Calculated properties

compound & space group & method & result \\
\hline
trigonal La2Au6Zn & #164 & DFT-r2SCAN & N(EF) 0.42 per eV per atom \\
triclinic ZnSb4(NH3)6S7 & #2 & r2SCAN+rVV10 & stiffness matrix element C24 0.2 GPa; stiffness matrix element C25 1.5 GPa; stiffness matrix element C26 -1.5 GPa; stiffness matrix element C34 -2.1 GPa; stiffness matrix element C35 1.3 GPa; stiffness matrix element C36 0.8 GPa \\
tetragonal ZnRhSi2 & #129 & v2-sregTM & density of states within about 0.2 eV of the Fermi energy 0.300 states/eV per atom \\
monoclinic ScBr2Cl & #12 & r2SCAN+rVV10 & G 8.5 GPa; E 21.6 GPa; Poisson's ratio 0.26; density ρ 3.43 g/cm^3; modulus of hydrostatic compression 13.9 GPa; elastic anisotropy (universal index) 2.5 \\